Computed values

## PtAg2Au [R-3m, rhombohedral]
r²SCAN results
volume: 17 Å³/atom

## TiGeO4 [Cmmm, orthorhombic], point defect Ti_{i}, at the chemical potential limit most favorable to the defect
r²SCAN with HSE06 band edges results
remark: further charges may be stable
formation energy with Fermi level at valence band top (charge +4): -6.68 eV

## MgAl2Te3Se [P1, triclinic]
r²SCAN and r²SCAN+rVV10 results
remark: signs depend on the cell's orientation
Pockels coefficient (r11): 0.27 pm/V
Pockels coefficient (r12): -0.17 pm/V
Pockels coefficient (r21): 0.14 pm/V
Pockels coefficient (r62): 0.13 pm/V
Pockels coefficient (r33): 0.11 pm/V
Pockels coefficient (r61): -0.08 pm/V

## RbPdH2 [Cmcm, orthorhombic]
r²SCAN results
volume: 20 Å³/atom

## HfZrAl [P6_3/mmc, hexagonal]
MACE-MPA-0 (machine-learned potential) results
bulk modulus: 111 GPa

## Tl3BSe3 [P2_1/m, monoclinic]
r²SCAN+rVV10 results
electron density of states mass: 0.58 m_e
effective density of conduction states at 300 K: 1.1e+19 per cm³
distance to the next conduction band: 0.20 eV
hole mass: 0.52 m_e
hole density of states mass: 0.92 m_e
effective density of valence states at 300 K: 2.2e+19 per cm³

## C13H19NO6 [P2_1, monoclinic]
r²SCAN+rVV10 results
energy above hull: 204 meV/atom
cohesive energy: 4.63 eV/atom
density: 1.38 g/cm³

## Sr4RhTaO8 [Cmmm, orthorhombic], point defect Sr_{Rh}, at the chemical potential limit most favorable to the defect
r²SCAN with HSE06 band edges results
remark: further charges may be stable
formation energy with Fermi level at valence band top (charge -1): 3.79 eV